Calculated properties

Q: What does PBEsol give for rhombohedral CdIrF6 (R-3)?
A: The polycrystalline transverse sound velocity is 1.483 km/s and the Debye temperature from elastic constants is 203.2 K.

Task: estimate the HSE06 result for tetragonal FrCsPtH2 (I4mm) (m/n superlattice, m = 1, n = 1).
Answer: calculated band gap 2.1 eV

Q: What does r2SCAN+U give for monoclinic CaTiF5 (C2/c)?
A: The mean vibrational wavenumber of the Ca sublattice is 227 cm^-1, the mean vibrational wavenumber of the Ti sublattice is 324 cm^-1 and the mean vibrational wavenumber of the F sublattice is 271 cm^-1.

Task: estimate the r2SCAN result for monoclinic Na4PtIn3O8 (C2/m).
Answer: absolute local spin moment on Pt including SOC 0.46 μ_B

Task: estimate the HSE06 result for Si_B in orthorhombic CaB4O7 (Pmn2_1) (4b site (0.12, 0.67, 0.49)).
Answer: ε(+1/-1) − Ev 6.01 eV, Ec − ε(+1/-1) 2.58 eV, ε(-1/-3) − Ev 7.15 eV and Ec − ε(-1/-3) 1.44 eV

Q: What does r2SCAN give for orthorhombic MnNi5Ga6 (Immm) (remark: not the ground state; doubtful: it relaxed to a cell whose proportions differ from the given one's by over 8%)?
A: The formation energy is -0.3 eV per atom.

Q: What does r2SCAN shifted to the HSE06 gap + SOC give for rhombohedral BaPb2Ti2O7 (R32)?
A: The n∞ is 1.99, the optical dielectric constant is 3.95, the index of refraction n for 589 nm light is 2.05, the long-wavelength birefringence is 0.115, the optical anisotropy Δn (589 nm) is 0.132 and the Abbe no. is 22.

Q: What does r2SCAN give for Sn_S in B3 BeS (substituted fraction x = 1/16)?
A: The net magnetic moment of the simulation cell (spin only) is 1.998 μ_B and the largest single-site spin moment (m_max) is 0.603 μ_B.

Task: estimate the r2SCAN result for monoclinic CaMgAuGa (C2/m).
Answer: Ca-3d N(EF) per eV per Ca atom 0.41, Au-5d N(EF) per eV per Au atom 0.060, Ga-4s N(EF) per eV per Ga atom 0.040 and Ga-4p N(EF) per eV per Ga atom 0.48

Q: What does LDA give for WSSe (P-6m2) (P-6m2 order with 0% unlike pairs) (remark: doubtful: it includes the strain energy of another functional's geometry)?
A: The relative energy vs. P3m1 ordering is 1.994 meV/atom.

Task: estimate the r2SCAN+U result for rhombohedral BaMnF6 (R-3m).
Answer: hydrostatic pressure coefficient of the energy gap 2.9 meV/GPa, calculated volume deformation potential of the band gap aV -0.17 eV, calculated dE_g^dir/d ln V -0.47 eV, log-log slope of magnetic moment versus volume 0.07 and bulk modulus 59.4 GPa

Q: What does r2SCAN give for hexagonal Ba2Pd6As3 (P-62m)?
A: The As quadrupolar coupling constant CQ (absolute value) is 44.7 MHz and the maximum arsenic nuclear quadrupole resonance (NQR) frequency is 22.7 MHz.

Task: estimate the r2SCAN result for La4Mg3Ag10 (Cmce).
Answer: net spin moment 0.0 μ_B/atom

Q: What does r2SCAN+rVV10 give for orthorhombic GeSe(001) grown on monoclinic HfSe3(001)?
A: The work of separation (WoS) is 0.255 J m-2, the d_min (film–substrate) is 3.40 Å and the dipole-induced potential shift at the interface is 0.0413 eV.

Q: What does r2SCAN give for Lu_Cr (14-fold site) in cubic Cr (Pm-3n) (with 3.12% lutetium)?
A: The D(E) averaged from about 0.4 eV below to about 0.4 eV above EF is 0.769 states/eV per atom.

Q: What does HSE06 give for Pt2TiO6 (P42/mnm)?
A: The calculated band gap is 2.1 eV.